non-crystalline germanium-arsenic-tellurium-selenium (11 at.% Ge, 11 at.% As, 16 at.% Te and 62 at.% Se) by r²SCAN+rVV10 (remark: a learned potential made the glass) => volumetric mass density 4.56 g cm⁻³
Pb2DyTaO6 (P2_1/c, #14) by r2SCAN meta-GGA => crystal density 9.69 g cm⁻³